Simulation summary

- monoclinic Al2Mg2NaPTe4 [P2_1, #4]: r2SCAN cell volume (Z = 2) 609.0 Å³
- tetragonal NbTiZrSb [I4/mmm, #139]: HSE06 unit cell volume (16 atoms) 310.6 Å³
- tetragonal tungsten bronze Nb5Sr3O15: r2SCAN unit-cell volume 613.2 Å³, number of atoms in the cell 46
- farringtonite Mg3P2O8: PBE conventional cell volume 328.1 Å³, number of formula units Z 2
- tetragonal MnScAsO [P4/nmm, #129]: r2SCAN unit cell volume 123.4 Å³, number of atoms in the cell 8
- Ti [Cmcm]: PBE conventional cell volume 69.18 Å³, number of atoms in the cell 4, volume per atom 17.29 Å³
- Cd2TaAlB8 [P6/mmm]: AM05 unit cell volume (12 atoms) 118.9 Å³, volume per atom 9.911 Å³
- hexagonal PtLuAs [P6_3/mmc, #194]: r2SCAN unit cell volume 231.2 Å³, number of atoms in the cell 12, volume per atom 19.27 Å³
- orthorhombic BeSiN2: r2SCAN volume of the unit cell 133.3 Å³, number of atoms in the cell 16, volume per atom 8.330 Å³
- tetragonal NiEuGe3 [I4mm, #107]: SevenNet-l3i5 (machine-learned potential) cell volume 188.7 Å³, number of formula units Z 2
- HfMoN [P4/nmm]: PBEsol conventional cell volume 77.46 Å³, number of formula units Z 2
- tetragonal NiAg9Ta2 [P4/mmm, #123]: MACE-MPA-0 (machine-learned potential) cell volume 209.1 Å³, number of atoms in the cell 12
- tetragonal Al3In2As4P [I-4m2, #119]: PBEsol unit-cell volume 486.5 Å³, number of formula units Z 2
- Mg2VP3N8 [R3]: r2SCAN cell volume V (hexagonal axes, Z = 9) 1434 Å³, volume per atom 11.38 Å³
- hexagonal Co6BPb2 [P-62m, #189]: PET-OMat-S (machine-learned potential) cell volume 122.5 Å³, number of atoms in the cell 9
- BaSnO3 [R-3c]: rigid-ion Morse (force field) (remark: doubtful) cell volume V (hexagonal axes) 421.2 Å³, number of atoms in the cell 30